Simulation summary

crystal; space group; theory; remark; result
Rb3OI; P63/mmc; HSE06 hybrid DFT; -; "computed least direct gap 1.87 eV; computed band gap with spin-orbit coupling 1.87 eV; computed least direct gap with spin-orbit coupling 1.87 eV"
Ba2YF7; P2_1/c, monoclinic; r2SCAN meta-GGA; -; isochoric specific heat at 298 K 0.452 J/(g K)
SrAu3Ga; P63/mmc; r2SCAN meta-GGA; metallic, and in good metals electrons carry most of the heat; "bulk over shear modulus 4.04; longitudinal sound speed 3.00 km/s; transverse sound speed 1.29 km/s; mean sound speed 1.46 km/s; Debye temperature 155 K; minimum lattice thermal conductivity 0.40 W/(m K)"
epsilon-niobium(III) nitride; -; r2SCAN meta-GGA; has imaginary modes; "most imaginary phonon frequency -203 cm-1; highest phonon frequency 563 cm-1"